compound & symmetry & case & method & remark & result & experiment \\
\hline
TaNbC2 & P4/mmm & 1 + 1 superlattice & MACE-MPA-0 (machine-learned potential) & - & bulk modulus 362 GPa & - \\
Cl1 O1 Sb1 & P2$_{1}$/m & - & r2SCAN+rVV10 & - & density 4.38 g/cm³; energy above competing phases 23 meV/atom; cohesive energy 3.63 eV/atom & Cl1 O1 Sb1 (P21/c): density = 4.31 g/cm³ (directly measured density) \\
TiOBr2 & Imm2 & - & r2SCAN+D4 & - & density 4.16 g/cm³; energy above competing phases 110 meV/atom & TiOBr2 (phase not stated): density = 3.42 g/cm³ (293 K) \\
AuSbTe & P3m1 & - & PBEsol with the coupling to phonons & - & Sommerfeld coefficient γ 4.85 mJ/(mol K²) & - \\
Cd1 Cl2 & R$\bar{3}$m & 2D sheet, 4-layer & r2SCAN+D3(BJ) & - & cleavage energy 0.21 J/m² & - \\
F6 Gd1 La1 & P$\bar{6}$m2 & - & DFT-HSE06 & - & calculated band gap 8.82 eV & - \\
Cl4 Cr1 Na2 & P2$_{1}$/c & - & r2SCAN+rVV10 & - & density 2.60 g/cm³; energy above competing phases 7 meV/atom; cohesive energy 3.45 eV/atom & - \\
Co16 Mo6 Si7 & Fm$\bar{3}$m & - & DFT-r2SCAN & - & energy of formation -0.23 eV per atom & - \\
tetragonal rutile SnO$_{2}$ & - & - & vdW-DF-cx & doubtful: the gap is so narrow that the bands may be inverted & hole mass (harmonic mean over directions) 1.483 m_e & - \\
O5 Ta1 V1 & Pnma & - & DFT-r2SCAN & - & density 5.64 g/cm³; energy above competing phases 29 meV/atom; cohesive energy 6.64 eV/atom & - \\
Cu1 Sc1 Se3 Sr1 & Cmcm & - & DFT-r2SCAN & - & hole mass in the heaviest direction 1.75 mₑ; holes' distance to the next band at their edge 0.10 eV; electrons' least distance to the next band, among the states near their edge 0.16 eV; holes' least distance to the next band, among the states near their edge 0.04 eV; distance from the electrons' edge to the other spin's 0.00 eV; distance from the holes' edge to the other spin's 0.00 eV & - \\
LiBaSb & P63/mmc & - & PET-OMAD-S (machine-learned potential) & - & bulk modulus 31 GPa & - \\